First-principles data

TiSSe, sheet, +4% uniaxial strain in its plane, at right angles to a shortest lattice vector, other dimensions held | DFT-PBEsol | uniaxial stress, positive in tension 2.795 N/m